With r2SCAN+rVV10, we obtain for Cu(O2)F (space group C222_1) a mean vibrational wavenumber of the Cu sublattice of 223 cm⁻¹, a mean vibrational wavenumber of the O sublattice of 491 cm⁻¹ and a mean vibrational wavenumber of the F sublattice of 315 cm⁻¹.
Calculations on YNiSi (space group Pnma) with r²SCAN yield a mean vibrational wavenumber of the Y sublattice of 150 cm⁻¹, a mean vibrational wavenumber of the Ni sublattice of 149 cm⁻¹ and a mean vibrational wavenumber of the Si sublattice of 273 cm⁻¹.
With r²SCAN, we obtain for Y5Pt2O12 (space group C2/m) a mean vibrational wavenumber of the Y sublattice of 183 cm⁻¹, a mean vibrational wavenumber of the Pt sublattice of 208 cm⁻¹ and a mean vibrational wavenumber of the O sublattice of 431 cm⁻¹.
With r²SCAN, we obtain for Li2TaNbO6 (space group R3) a mean vibrational wavenumber of the Li sublattice of 334 cm⁻¹, a mean vibrational wavenumber of the Ta sublattice of 174 cm⁻¹, a mean vibrational wavenumber of the Nb sublattice of 253 cm⁻¹ and a mean vibrational wavenumber of the O sublattice of 441 cm⁻¹.
With r²SCAN, we obtain for NaBrO3 (sodium bromate) (space group P2_13) a mean vibrational wavenumber of the Na sublattice of 171 cm⁻¹, a mean vibrational wavenumber of the Br sublattice of 261 cm⁻¹ and a mean vibrational wavenumber of the O sublattice of 394 cm⁻¹.
With r²SCAN, we obtain for Sm3SbO7 (space group Cmcm) a mean vibrational wavenumber of the Sm sublattice of 137 cm⁻¹, a mean vibrational wavenumber of the Sb sublattice of 245 cm⁻¹ and a mean vibrational wavenumber of the O sublattice of 420 cm⁻¹.
With r²SCAN, we obtain for La2AgCuO2Te2 (space group P-4m2) a mean vibrational wavenumber of the Ag sublattice of 78 cm⁻¹, a mean vibrational wavenumber of the La sublattice of 126 cm⁻¹, a mean vibrational wavenumber of the Cu sublattice of 64 cm⁻¹, a mean vibrational wavenumber of the O sublattice of 344 cm⁻¹ and a mean vibrational wavenumber of the Te sublattice of 103 cm⁻¹.
With r²SCAN, we obtain for GaRhS3 (space group Pnma) a mean vibrational wavenumber of the Ga sublattice of 184 cm⁻¹, a mean vibrational wavenumber of the Rh sublattice of 200 cm⁻¹ and a mean vibrational wavenumber of the S sublattice of 287 cm⁻¹.
Calculations on MgCuP (space group Pnma) with r²SCAN yield a mean vibrational wavenumber of the Mg sublattice of 225 cm⁻¹, a mean vibrational wavenumber of the Cu sublattice of 119 cm⁻¹ and a mean vibrational wavenumber of the P sublattice of 267 cm⁻¹.
Calculations on wurtzite InP (space group P63mc) with r2SCAN+rVV10 yield a mean vibrational wavenumber of the In sublattice of 122 cm⁻¹ and a mean vibrational wavenumber of the P sublattice of 292 cm⁻¹.
With r2SCAN+rVV10, we obtain for Ca3GeSe4 (space group Pmm2) a mean vibrational wavenumber of the Ca sublattice of 181 cm⁻¹, a mean vibrational wavenumber of the Ge sublattice of 101 cm⁻¹ and a mean vibrational wavenumber of the Se sublattice of 126 cm⁻¹.
Calculations on Cs2PdI2Cl4 (space group I4/mmm) with r2SCAN+rVV10 yield a mean vibrational wavenumber of the Cs sublattice of 50 cm⁻¹, a mean vibrational wavenumber of the Pd sublattice of 160 cm⁻¹, a mean vibrational wavenumber of the I sublattice of 72 cm⁻¹ and a mean vibrational wavenumber of the Cl sublattice of 169 cm⁻¹.